DFT results

Task: estimate the r²SCAN+rVV10 result for monoclinic Tl₂Sn₃Se₆ [No. 12].
Answer: Tl 6s partial density of states at the Fermi level per eV per Tl atom 0.070, Tl 6p partial density of states at the Fermi level per eV per Tl atom 0.30, Sn 5s partial density of states at the Fermi level per eV per Sn atom 0.55, Sn 5p partial density of states at the Fermi level per eV per Sn atom 0.033 and Se 4p partial density of states at the Fermi level per eV per Se atom 0.52

Task: estimate the r²SCAN+U result for Sr8Fe8O23 [I4/mmm].
Answer: worst-axis resistivity scaling figure of merit ρ0 × λ 96.1 ×10⁻¹⁶ Ω m² and spin polarisation of the current 100 %

Q: What does r²SCAN with spin–orbit coupling give for hexagonal TlMo₃Te₃ [No. 176] (remark: The undoped crystal's own electrons and holes change the coefficient by 10 μV/K or more up to 10²⁰ per cm³ at 300 K, up to 10²⁰ at 600 K and up to 10²⁰ at 900 K, and the second set's often at heavier doping and lower temperature too. Those values, of which some even have their sign reversed, hang on the overlap, and on giving electrons and holes the same relaxation time. r2SCAN can close a real gap. HSE06 gives these bands no gap)?
A: The intrinsic carrier concentration ni at room temperature is 5.4e+19 cm^-3, the intrinsic carrier concentration ni at T = 600 K is 9.1e+19 cm^-3 and the intrinsic carrier concentration ni at T = 900 K is 1.5e+20 cm^-3.

Q: What does r²SCAN+rVV10 give for a-(Al₂O₃)₀.₆₁₃(MgO)₀.₃₈₇ (remark: a learned potential made the glass)?
A: The volumetric mass density is 3.06 g/cm^3.

Task: estimate the r2SCAN meta-GGA result for monoclinic Sr₃Ag₃Sn₈ [No. 12].
Answer: DOS(EF) 0.32 per eV per atom

Task: estimate the HSE06 hybrid DFT result for antisite silicon on the zinc sublattice in stannite-type Cu₂ZnSiTe₄.
Answer: double donor level (2+/+) above Ev 0.21 eV, double donor level (2+/+) below Ec 0.93 eV, donor level (+/0) above Ev 0.45 eV and donor ionization energy (+/0) 0.69 eV

Q: What does HSE06 with spin–orbit coupling give for trigonal K₂PtC₂ [No. 164]?
A: The undoped thermopower S at 900 K with relaxation time inversely proportional to the DOS is -545 μV/K.

Q: What does r2SCAN meta-GGA give for the (0001) surface of hexagonal NdPt₂B [No. 180] (outermost layer NdPt₂, subsurface B)?
A: The work function φ is 3.6 eV.

Task: estimate the r²SCAN+U result for Co3B7O13I [R3c] (at 300 K).
Answer: ω at 50% κph accumulation 68 cm-1 and ω at 90% κph accumulation 299 cm-1

Task: estimate the r²SCAN+rVV10 result for rhombohedral Na₂ScInBr₆ [No. 146].
Answer: EFG Vzz (Sc) -0.062 ×10²¹ V/m², Sc-site field-gradient asymmetry parameter 0.00, Sc NQCC (absolute value) 0.328 MHz, highest Sc NQR frequency 0.070 MHz, EFG Vzz (In) 1.48 ×10²¹ V/m² and In-site field-gradient asymmetry parameter 0.00

Task: estimate the BSE on r²SCAN result for rhombohedral HoZnAsO [No. 166].
Answer: linear dichroism in O K-edge XAS 1.71 Mb and energy of the first O K-edge peak below the conduction band minimum (BSE) 0.2 eV

Q: What does r²SCAN+U give for tetragonal Ba₂Eu₃Cu₂Mn₂O₁₂ [No. 139]?
A: The E_f is -2.5 eV atom⁻¹.

Q: What does r²SCAN+rVV10 give for C12H22ClNO4 [P21]?
A: The average C Bader charge is 0.36 e, the average H Bader charge is 0.10 e, the average O Bader charge is -1.17 e, the average N Bader charge is -1.12 e and the average Cl Bader charge is -0.74 e.

Task: estimate the r²SCAN+D3(BJ)-ATM result for LaPS [Pnma].
Answer: E_f -2.0 eV atom⁻¹

Q: What does r²SCAN+rVV10 shifted to the HSE06 gap give for monoclinic C₁₇H₁₀Br₂F₂N₆ [No. 11]?
A: The index of refraction at 589 nm along a principal axis tilted 34° from a is 1.75, the refractive index along the b axis at 589 nm is 1.97 and the refractive index (589 nm, 41° from c) is 1.98.

Q: What does a hydrogen-like model (on r²SCAN's band mass) give for interstitial Mg in diamond-cubic Ge [Fd-3m] (remark: a hydrogen-like estimate)?
A: The donor level below the CBM is 0.01 eV and the deepest defect transition level, from the nearer of the VBM and CBM is 0.02 eV.

Q: What does r²SCAN with HSE06 band edges give for a zirconium substitutional on bismuth in monoclinic bismuth(III) phosphate (BiPO₄) [No. 11]?
A: The donor level (+/0) above Ev is 3.49 eV and the donor ionization energy (+/0) is 1.80 eV.

Q: What does r2SCAN meta-GGA give for orthorhombic CaPd₆Ag₅ [No. 71]?
A: The worst-axis resistivity scaling figure of merit ρ0 × λ is 18.0 ×10⁻¹⁶ Ω m².

Task: estimate the DFT-LDA result for the (001) surface of monoclinic K₂IrO₄ [No. 12] (5.8-Å-thick slab) (remark: doubtful: it includes the strain energy of another functional's geometry).
Answer: surface formation energy 0.5 J m⁻²

Q: What does r2SCAN meta-GGA give for hexagonal YPtP [No. 187]?
A: The avg. on-site spring constant k of Y is 94 N/m, the avg. on-site spring constant k of Pt is 147 N/m and the avg. on-site spring constant k of P is 159 N/m.

Task: estimate the r²SCAN+rVV10 result for triclinic AlSb₂Te₂Br₄ [No. 2].
Answer: bulk modulus K 14 GPa

Q: What does rVV10 give for monoclinic cadmium cyanamide (CdCN₂) [No. 12]?
A: The crystal density is 4.646 g/cm^3, the ⟨dNN⟩ is 1.528 Å, the lattice parameter a is 6.209 Å, the unit-cell parameter b is 3.585 Å, the lattice parameter c is 5.317 Å and the conventional unit-cell parameter β is 113.0 deg.

Q: What does r²SCAN+U give for triclinic Sr₁₁LaFe₆Mo₆O₃₆ [No. 1]?
A: The EFG Vzz (La) is 6.81 ×10²¹ V/m², the La-site field-gradient asymmetry parameter is 0.55, the La NQCC (absolute value) is 33.9 MHz and the highest La NQR frequency is 7.04 MHz.

Task: estimate the r²SCAN+rVV10 result for La2CoGaBi [P4/mmm].
Answer: small-sphere absorption in water over the 400–700 nm range 12 μm²/μm³ and small-sphere absorption in water over the 700–1350 nm range 4.3 μm²/μm³

Q: What does r2SCAN meta-GGA give for rhombohedral KErO₂ [No. 166] (600 K)?
A: The lattice contribution to the thermal conductivity parallel to a is 5.8 W/(m K), the b-direction phonon thermal conductivity kph is 5.8 W/(m K) and the κL,c is 2.1 W/(m K).

Task: estimate the r²SCAN+rVV10 result for P4/nmm indium bismuthide (001)/P-4m2 Ga₂AsP (001) [zincblende (100)].
Answer: shortest interatomic distance across the interface 2.69 Å and interfacial dipole shift -0.26 eV

Task: estimate the HSE06 hybrid DFT result for trigonal Ti₂SiGe₃ [No. 156].
Answer: volume 24 Å³/atom

Q: What does r²SCAN+rVV10 give for R-3m PtCoO₂ (01-12)/F-43m gallium nitride (110)?
A: The shortest interatomic distance across the interface is 1.91 Å and the interfacial dipole shift is 0.32 eV.

Task: estimate the r²SCAN+rVV10 result for monoclinic CsCdInBr₄ [No. 11].
Answer: E_f -1.2 eV atom⁻¹

Q: What does r2SCAN meta-GGA give for the (10-10) surface of rhombohedral Pb₃SnS₄ [No. 166] (6.0-Å-thick slab)?
A: The surface electron affinity χ is 4.2 eV.

Task: estimate the r²SCAN+rVV10 with HSE06 band edges result for Pm-3m BaNbO₃ (100) on a Pm-3m Mg₃NF₃ (100) substrate (remark: this method failed a lab check: a barrier's change between two metals on one substrate).
Answer: Ec − EF at the interface 1.34 eV and EF − Ev at the interface 4.15 eV

Task: estimate the HSE06 hybrid DFT result for monoclinic Sr₂CaSbO₆ [No. 12].
Answer: computed band gap Eg 0.3 eV